DFT results

We ran r2SCAN meta-GGA on Ti<sub>3</sub>Nb<sub>3</sub>Bi<sub>2</sub> (space group R32) (remark: metallic, and in good metals electrons carry most of the heat) and found that its bulk modulus divided by modulus of rigidity is 3.82, its longitudinal wave velocity is 4.46 km s⁻¹, its shear-wave speed c<sub>s</sub> is 1.97 km s⁻¹, its v<sub>m</sub> is 2.22 km s⁻¹, its T<sub>Debye</sub> is 248 K and its minimal lattice thermal conductivity (k<sub>min</sub>) is 0.66 W/m-K.

We ran r2SCAN meta-GGA on SrPdSi (space group P2<sub>1</sub>3) and found that its average net Bader charge per Sr atom is 1.38 e, its average net Bader charge per Pd atom is -1.38 e and its average net Bader charge per Si atom is 0.00 e.

When ScPt<sub>2</sub>Sn (space group Fm-3m) is calculated with r2SCAN meta-GGA, the σ<sub>abs</sub>/V for a small spherical nanoparticle in water at λ = 400–700 nm is 25 μm²/μm³ and the σ<sub>abs</sub>/V for a small spherical nanoparticle in water at λ = 700–1350 nm is 3.9 μm²/μm³.

When CaPdCuSi2 (space group I-4m2) is calculated with r2SCAN meta-GGA, the ε′(633 nm) is -7.8 and the absorptive part ε<sub>2</sub> of the complex permittivity for 633 nm light is 10.

When Au1 Li10 N3 (space group P-6m2) is calculated with r2SCAN meta-GGA, the electric field gradient V<sub>zz</sub> at N is -1.41 ×10²¹ V/m², the η of the EFG at N is 0.39, the size of the N NMR quadrupolar coupling C<sub>Q</sub> is 0.695 MHz and the highest nuclear quadrupole resonance frequency of nitrogen is 0.590 MHz.

We ran GGA-PBEsol on a Ti<sub>10</sub>Sn<sub>3</sub>Sb<sub>3</sub>(0001) slab (space group P-62m) and found that its surface energy per unit area is 1.48 J/m².

We ran r2SCAN meta-GGA on ScMo<sub>2</sub>B<sub>2</sub> (space group P4/mbm) and found that its g(E<sub>F</sub>) is 0.34 per eV per atom.

When VP2S6 (space group P1) is calculated with r2SCAN+rVV10, the energy above the hull (EAH) is 35 meV per atom, the cohesive energy per atom is 3.89 eV per atom and the D<sub>calc</sub> is 2.66 g/cm^3.